DFT results

Crystal	Symmetry	Case	Theory	Remark	Result
orthorhombic ordered Mg0.5Zn0.5Se	No. 31	Se on the Zn site	DFT-HSE06	further charges may be stable	(2+/1+) thermodynamic transition level above the valence band edge 0.29 eV; (2+/1+) thermodynamic transition level below the conduction band edge 2.72 eV; (1+/0) thermodynamic transition level above the valence band edge 0.66 eV; (1+/0) thermodynamic transition level below the conduction band edge 2.35 eV; (0/2-) thermodynamic transition level above the valence band edge 2.01 eV; (0/2-) thermodynamic transition level below the conduction band edge 1.00 eV
rhombohedral CdAl4As4Se	No. 160	As on the Se site	DFT-HSE06	further charges may be stable	(0/1-) thermodynamic transition level above the valence band edge 0.56 eV; (0/1-) thermodynamic transition level below the conduction band edge 1.68 eV
beta-silicon nitride	-	Sb dopant on a Si site	r2SCAN with HSE06 band edges	-	(1+/1-) thermodynamic transition level above the valence band edge 2.87 eV; (1+/1-) thermodynamic transition level below the conduction band edge 2.90 eV; (1-/2-) thermodynamic transition level above the valence band edge 5.06 eV; (1-/2-) thermodynamic transition level below the conduction band edge 0.71 eV; (2-/3-) thermodynamic transition level above the valence band edge 5.22 eV; (2-/3-) thermodynamic transition level below the conduction band edge 0.55 eV
h-BN	P63/mmc	Be on B's site next to a vacancy of B	DFT-HSE06	Be_B–v_B(0) can rearrange into a lower defect; Be_B–v_B(0) has rearranged away from the named sites; Be_B–v_B can rearrange into a lower defect	(0/1-) thermodynamic transition level above the valence band edge 1.84 eV; (0/1-) thermodynamic transition level below the conduction band edge 3.71 eV
monoclinic AcBi3S6	No. 11	Ac on the Bi site, 2e site (0.81, 0.25, 0.52)	DFT-HSE06	further charges may be stable	(2+/0) thermodynamic transition level above the valence band edge 0.15 eV; (2+/0) thermodynamic transition level below the conduction band edge 1.89 eV
HfZrO4	Pc	Al on Hf's site next to Ta on Hf's site, an ordered alloy	DFT-r2SCAN	-	(1+/0) thermodynamic transition level above the valence band edge 0.26 eV; (0/1-) thermodynamic transition level above the valence band edge 4.22 eV; (1-/2-) thermodynamic transition level above the valence band edge 4.38 eV
ZnSnAsP	I212121	As vacancy	r2SCAN with HSE06 band edges	further charges may be stable	(0/1-) thermodynamic transition level above the valence band edge 0.69 eV; (0/1-) thermodynamic transition level below the conduction band edge 0.45 eV
rhombohedral K4Er3ScO8	No. 166	Zr dopant on an Er site	r2SCAN with HSE06 band edges	further charges may be stable; 4f levels left out	(1+/0) thermodynamic transition level above the valence band edge 4.61 eV; (1+/0) thermodynamic transition level below the conduction band edge 0.89 eV
CdPtGeO5	C2/c	O vacancy, site 8f at 0.11 0.21 0.62	r2SCAN with HSE06 band edges	further charges may be stable	(0/1-) thermodynamic transition level above the valence band edge 1.61 eV; (0/1-) thermodynamic transition level below the conduction band edge 0.76 eV; (1-/2-) thermodynamic transition level above the valence band edge 2.23 eV; (1-/2-) thermodynamic transition level below the conduction band edge 0.14 eV
YCuW2O8	P-1	Co on Cu's site	DFT-HSE06	further charges may be stable	(1+/0) thermodynamic transition level above the valence band edge 1.81 eV; (1+/0) thermodynamic transition level below the conduction band edge 0.55 eV
cubic Zn4B6O13	No. 217	B-site vacancy	r2SCAN with HSE06 band edges	-	(1+/0) thermodynamic transition level above the valence band edge 1.83 eV; (1+/0) thermodynamic transition level below the conduction band edge 3.65 eV; (0/1-) thermodynamic transition level above the valence band edge 2.37 eV; (0/1-) thermodynamic transition level below the conduction band edge 3.10 eV; (2-/3-) thermodynamic transition level above the valence band edge 3.83 eV; (2-/3-) thermodynamic transition level below the conduction band edge 1.65 eV
orthorhombic MgPdPt2O6	No. 65	N dopant on an O site, Wyckoff site 8p, x = 0.21, y = 0.37, z = 0	r2SCAN with HSE06 band edges	-	(1+/0) thermodynamic transition level above the valence band edge 0.16 eV; (1+/0) thermodynamic transition level below the conduction band edge 2.01 eV; (0/1-) thermodynamic transition level above the valence band edge 1.18 eV; (0/1-) thermodynamic transition level below the conduction band edge 0.98 eV
orthorhombic hafnium oxide	No. 29	complex formed by a Sc dopant on a Hf site and an Y dopant on a Hf site	DFT-HSE06	the host may rearrange around Sc_Hf–Y_Hf(0)	(0/2-) thermodynamic transition level above the valence band edge 1.02 eV; (0/2-) thermodynamic transition level below the conduction band edge 5.07 eV
cubic scandium oxide	-	complex formed by a Zr dopant on a Sc site and an O-site vacancy	DFT-HSE06	at or just beyond a band edge in HSE06	(2-/3-) thermodynamic transition level above the valence band edge 6.01 eV; (2-/3-) thermodynamic transition level below the conduction band edge -0.31 eV
cubic yttrium oxide	-	complex formed by a Hf dopant on an Y site and a Hf dopant on an Y site	DFT-HSE06	-	(2+/1+) thermodynamic transition level above the valence band edge 4.91 eV; (2+/1+) thermodynamic transition level below the conduction band edge 0.75 eV; (1+/0) thermodynamic transition level above the valence band edge 5.02 eV; (1+/0) thermodynamic transition level below the conduction band edge 0.64 eV; (0/1-) thermodynamic transition level above the valence band edge 5.33 eV; (0/1-) thermodynamic transition level below the conduction band edge 0.33 eV
struvite (NH4MgPO4·6H2O)	-	O-site vacancy, Wyckoff site 2a, x = 0, y = 0.45, z = 0.28	r2SCAN+rVV10 with HSE06 band edges	further charges may be stable	(2+/0) thermodynamic transition level above the valence band edge 2.37 eV; (2+/0) thermodynamic transition level below the conduction band edge 4.35 eV